Crystal  Functional  Remark  Result
RuAl(110) on ZrO2(001) (baddeleyite structure)  r2SCAN+rVV10  this method failed a lab check: a work of adhesion's change between two substrates  ideal work of separation (W_sep) 1.87 J/m^2; adhesion energy Wad (capped at twice the metal's surface energy) 1.87 J/m^2; equilibrium wetting angle θeq 108 deg
YNiSb(110) (F-43m) deposited on RbAgO(101) (I4/mmm)  r2SCAN+rVV10  -  separation work 1.30 J/m^2; shortest film–substrate distance 2.06 Å; interfacial dipole 2.70 eV
Mg3Sb2(10-11) (P-3m1) deposited on InP(110) (F-43m)  r2SCAN+rVV10  -  separation work 0.623 J/m^2; shortest film–substrate distance 2.50 Å; interfacial dipole -1.04 eV
CuPd(110)/YF3(001) (β-YF3 structure) interface  r2SCAN+rVV10  this method failed a lab check: a work of adhesion's change between two substrates  ideal work of separation (W_sep) 0.73 J/m^2; adhesion energy Wad (capped at twice the metal's surface energy) 0.73 J/m^2; equilibrium wetting angle θeq 129 deg
Pnma CaSnO3(100) on P-4m2 CdZnTe2(100) [zincblende (110)]  r2SCAN+rVV10  -  separation work 0.54 J/m^2; shortest film–substrate distance 1.87 Å; interfacial dipole 0.43 eV
CuZn(110)/HfO2(100) (polar orthorhombic hafnia structure) interface  r2SCAN+rVV10  this method failed a lab check: a work of adhesion's change between two substrates  ideal work of separation (W_sep) 0.92 J/m^2; adhesion energy Wad (capped at twice the metal's surface energy) 0.92 J/m^2; equilibrium wetting angle θeq 115 deg
WSi2(001) (I4/mmm) deposited on Ru(0001) (P63/mmc)  r2SCAN+rVV10  -  separation work 4.89 J/m^2; shortest film–substrate distance 2.29 Å; work function of WSi2 minus that of Ru -0.557 eV
In(101)/Ti-ended Ti2GaC(0001) (211 MAX structure) interface  r2SCAN+rVV10  -  ideal work of separation (W_sep) 3.11 J/m^2; adhesion energy Wad (capped at twice the metal's surface energy) 1.03 J/m^2; equilibrium wetting angle θeq 0 deg; interfacial distance 2.36 Å
Ir(111) (Fm-3m) deposited on Mg2Si(111) (Fm-3m)  r2SCAN+rVV10  this method failed a lab check: work of separation  separation work 2.61 J/m^2
NiAl(110) (Pm-3m) deposited on NiO(100) (Fm-3m)  r2SCAN+rVV10  this method failed a lab check: work of separation  separation work 1.98 J/m^2
Pcca BiGaO3(001) on R-3c Ga2O3(01-12)  r2SCAN+rVV10  -  separation work 1.51 J/m^2; shortest film–substrate distance 1.83 Å; interfacial dipole 1.55 eV
Ti9Se2(010) (Pbam) deposited on VP(10-10) (P63/mmc)  r2SCAN+rVV10  -  separation work 2.46 J/m^2; shortest film–substrate distance 2.36 Å; work function of Ti9Se2 minus that of VP -0.851 eV